Formula & Symmetry & Functional & Remark & Result \\
\hline
Pt-Co-Al compound Pt₅CoAl₆ & Cmmm & PBE & another spin order may be lower & magnetic moment 0.87 μB per formula unit \\
cobalt arsenide (Co₅As) & Cmmm & WC & another spin order may be lower & net moment per formula unit 5.87 μB \\
Fe-Ni-Al compound FeNiAl₂ & Fm-3m & r2SCAN & - & magnetic moment 0.00 μB per formula unit \\
potassium lithium telluride (KLiTe) & P6₃/mmc & r²SCAN+rVV10 & - & net magnetic moment per formula unit 0.00 μB \\
MgEr2 & I4/mmm & HSE06 & another spin order may be lower & magnetic moment per formula unit 5.15 μB \\
Ba₂N (dibarium nitride) & R-3m & vdW-DF3-opt2 & - & net magnetic moment per formula unit 0.00 μB \\
lanthanum copper gold silicide (LaCuAu₂Si) & I4mm & r2SCAN & - & net magnetic moment 0.00 μB/formula unit \\
Ba5LaTh25P32 & P2/m & PBEsol & - & net moment 0.00 μB per formula unit \\
CrVO₄ (chromium vanadate) & Cmmm & RPBE & - & net magnetic moment 3.0 μB/formula unit \\
copper zinc tin oxide (CuZnSn₄O₁₀) & Amm2 & PBEsol+U & another spin order may be lower & net magnetic moment 1.00 μB per formula unit \\
Pd-Ag compound Pd₅Ag & Cmmm & r2SCAN & - & net magnetic moment per formula unit 0.97 μB \\
Co-Pd-Ni compound CoPd₃Ni₃ & Imm2 & r2SCAN & another spin order may be lower & net moment 5.28 μB/formula unit \\
strontium iron oxide (Sr₄FeO₅) & C2 & r²SCAN+rVV10 & - & total magnetic moment per formula unit 0.00 μB \\
cesium thorium selenide (CsTh₂Se₆) & Immm & r2SCAN & - & total magnetic moment 0.00 μB/formula unit \\
ZnC2O4Cl2 & P-1 & r²SCAN+D4 & - & magnetic moment per formula unit 0.00 μB \\
manganese tungsten phosphide (MnWP₂) & P6₃/mmc & PBEsol & other calculations of this phase find no net moment & total spin moment 1.53 μB per formula unit \\
MgCdZn2Te4 & R3m & r²SCAN+rVV10 & - & magnetic moment per formula unit 0.00 μB \\
Tl4Pb2Bi & Immm & r2SCAN & - & total spin moment per formula unit 0.00 μB \\
In₃Se₃Te & R-3 & r²SCAN+rVV10 & - & magnetic moment 0.00 μB/formula unit \\
cadmium zinc selenide (CdZn₃Se₄) & P-43m & HSE06 & - & total magnetic moment per formula unit 0.00 μB \\
cesium scandium hafnium nitride (CsScHf₃N₅) & R3m & r2SCAN & - & magnetic moment 0.00 μB per formula unit \\
As₂Ba₄Se & Pnma & r2SCAN & - & net moment per formula unit 0.00 μB \\
chromium aluminum hydride (CrAlH₆) & R-3 & AK13 & another spin order may be lower & net moment 3.00 μB per formula unit \\
lutetium chromium vanadium sulfide (LuCr₂VS₆) & R-3 & r²SCAN+rVV10 & - & net magnetic moment 8.0 μB per formula unit \\
Co-Ni-Ag-In compound Co₃Ni₂AgIn₂ & R3m & r²SCAN+rVV10 & another spin order may be lower & magnetic moment 6.28 μB per formula unit \\
magnesium copper zinc oxide (MgCuZn₂O₄) & P3m1 & PBEsol & - & net magnetic moment 0.46 μB/formula unit \\
Ti6AuIn & Pm-3 & r2SCAN & - & total spin moment per formula unit 0.00 μB \\
RbHSO₄·H₂O & P1 & rev-vdW-DF2 & - & total magnetic moment 0.00 μB/formula unit \\
La5InGe2 & I4/mcm & r2SCAN & - & magnetic moment 1.81 μB per formula unit \\
Sr2Fe2Si2C & C2/m & r2SCAN & - & total magnetic moment 0.00 μB per formula unit \\
Sc4Zr3TiIn4 & C2/m & HISS & another spin order may be lower & magnetic moment 7.65 μB per formula unit \\
tetragonal LaVO4 & I41/amd & r2SCAN & - & total magnetic moment 0.00 μB/formula unit \\